Simulation summary

Compound; Space group; Functional; Calculated electronic band gap [eV]
Co2Fe4BP2; Amm2; r²SCAN; 0.00
melilite-type ZnBa2Ge2O7; -; PBE0@PBE; 5.90